A Ca antisite on the Y site (CaY) in Ca1 O6 Y2 Zr1 in R3 (site 3a at 0 0 0.72, in the growth that favours it most) was studied in r2SCAN with HSE06 band edges, where its defect formation energy at the valence band maximum (q = 0) equals 1.44 eV and its defect formation energy at the valence band maximum (q = -1) equals 2.60 eV. Cu1 Pd3 Sr2 in P6_3/mmc was studied in DFT (r2SCAN), where its colour parameter L* equals 77, its CIELAB a* (+ red, − green) equals 2, its b* value equals 3 and its CIELAB chroma equals 4. Within r2SCAN + spin-orbit coupling, Rb3CaMn2F9 in P-3m1 is found to have an anisotropy constant K of -0.025 MJ/m³ and a magnetocrystalline anisotropy energy of -0.019 meV per magnetic atom. Within r2SCAN+rVV10, Mo2 Se3 Te1 in P3m1 (at 600 K) is found to have a median group velocity of heat-carrying phonons along the direction of highest thermal conductivity of 2.3 km s⁻¹ and a median heat-carrier lifetime in the most thermally conductive direction of 15 ps.